Computed values

| Crystal | Space group | Functional | Result |
|---|---|---|---|
| rhombohedral ordered AlGe0.5Si0.5Te | R3m, no. 160 | r2SCAN+rVV10 | unit cell volume (hexagonal axes, 18 atoms) 497.2 Å³ |
| tetragonal Cs2HfHgO4 | P4/mmm, no. 123 | r²SCAN | cell volume (Z = 1) 151.0 Å³ |